First-principles data

| Compound | Symmetry | Case | Theory | Remark | Trapping energy [eV] |
|---|---|---|---|---|---|
| orthorhombic RuAl₂ | Fddd | electron trapped by its own lattice distortion | r2SCAN | no self-trapped carrier was found | 0.00 |